At the BEEF-vdW level, tetragonal Mn2Sb (space group No. 129) shows a cell volume (Z = 2) of 106.9 Å³. At the PBE level, Ge7S2Se5 (space group R-3m) shows a cell volume (hexagonal axes) of 921.0 Å³ and a number of atoms in the cell of 42.